Computed values

[r2SCAN+rVV10] Sn2Ba3As4 in #15: calculated minimum direct energy gap = 0.80 eV, calculated band gap with SOC = 0.76 eV
[rVV10] Mo2S3Te in #12: calculated minimum direct band gap = 1.214 eV
[r2SCAN meta-GGA] CdLi3Na3Cl8 in #166: electron DOS mass m_de = 0.52 mₑ, N_C (300 K) = 9.4e+18 cm^-3, energy separation to the next conduction band = 1.83 eV, hole effective mass m_h* = 3.1 mₑ, m*_DOS,h = 11 mₑ, effective DOS N_v (T = 300 K) = 9.2e+20 cm^-3
[r2SCAN meta-GGA] InIr8 in #139: DOS at the Fermi level = 1.11 per eV per atom
[HSE06 hybrid DFT] RhErSr3O6 in #167: high-frequency dielectric constant = 4.10, n = 2.02, birefringence = 0.160, below-bandgap Fresnel reflectance = 0.115, electronic polarizability volume = 18.8 Å³ per formula unit
[r2SCAN meta-GGA] CaAl2Sn2 in P-3m1: average interband ε₂ between 800 and 2500 nm = 3.0
[r2SCAN meta-GGA] ZnCu3Pd4 in #139: number of electrons in occupied 4d states per Pd atom = 9.5, palladium 4d band centre (filled states only, Fermi level at zero) = -2.64 eV, number of electrons in occupied 3d states per Cu atom = 9.8, copper 3d band centre (filled states only, Fermi level at zero) = -2.03 eV, number of electrons in occupied 3d states per Zn atom = 10, zinc 3d band centre (filled states only, Fermi level at zero) = -6.98 eV
[HSE06 hybrid DFT] CdHg2S3 in #5: formation energy from the elements = -0.4 eV per atom
[r2SCAN meta-GGA] InZn2MgAc in #119: plasma frequency = 4.55 eV, rms Fermi velocity ⟨v_F²⟩^(1/2) = 6.40 ×10⁵ m/s, bulk resistivity × electron mean free path = 16.3 ×10⁻¹⁶ Ω m², lowest Drude plasma frequency = 4.52 eV, ω_p,max = 4.60 eV, ρ_0λ along the best axis = 16.1 ×10⁻¹⁶ Ω m²
[r2SCAN+U+rVV10] CsFeCl4 in Pnma: formation energy from the elements = -1.5 eV per atom
[r2SCAN meta-GGA] ZnZr3Hf2 in #123: stiffness matrix element C11 = 156 GPa, stiffness matrix element C12 = 57.1 GPa, stiffness matrix element C13 = 87.0 GPa, stiffness matrix element C33 = 121 GPa, stiffness matrix element C44 = 71.0 GPa, stiffness matrix element C66 = 28.6 GPa
[r2SCAN+rVV10 with HSE06 band edges] tungsten disulfide (0001)/tetragonal hafnium oxide (101): VBM of WS2 relative to HfO2 = 2.89 eV, CBM of WS2 relative to HfO2 = -1.91 eV
[r2SCAN+U+rVV10 shifted to the HSE06 gap] TiFrI3 in #12: calculated onset energy in excess of the band gap E_g = 0.20 eV, direct optical absorption onset E_onset at 10 μm⁻¹ = 4.30 eV, direct absorption coefficient at 589 nm = 0.00 per μm, ideal PCE at 0.5 μm absorber thickness (direct transitions only) = 11.5 %
[r2SCAN meta-GGA] RhSc2La in #123: Im ε_inter at ħω = 0.5 eV = 77, Im ε_inter at ħω = 0.75 eV = 59, Im ε_inter at ħω = 1 eV = 32, Im ε_inter at ħω = 1.25 eV = 22, Im ε_inter at ħω = 1.5 eV = 24, Im ε_inter at ħω = 2 eV = 19
[r2SCAN+rVV10] C2H8ONI in P-1: mean Bader basin volume V_Bader of C = 7.6 Å^3, mean Bader basin volume V_Bader of H = 4.6 Å^3, mean Bader basin volume V_Bader of O = 15.4 Å^3, mean Bader basin volume V_Bader of N = 12.9 Å^3, mean Bader basin volume V_Bader of I = 52.5 Å^3
[r2SCAN meta-GGA] YSc5Ni6 in Cmmm: V/N = 16 Å^3/atom